{"compound": "amorphous As44Ge22Se34", "method": "r2SCAN+rVV10", "remark": "a learned potential made the glass; its conductivities tend to be high", "κ_min (Cahill-Pohl, 300 K) [W/m·K]": 0.33, "Cahill–Pohl κ_min in the high-temperature limit [W/m·K]": 0.34, "longitudinal sound speed cL [km/s]": 2.62, "shear wave speed [km/s]": 1.47}